Simulation summary

| Compound | Symmetry | Method | Result |
|---|---|---|---|
| (100)-oriented MgCdO2 surface | Pna21 | r2SCAN | surface ionization energy 5.69 eV |
| CaP3NOF18 | P1 | the Bethe-Salpeter equation for an X-ray absorption spectrum (on r2SCAN's bands) | cross-section at the first peak of the O K edge by the Bethe-Salpeter equation 8.88 Mb |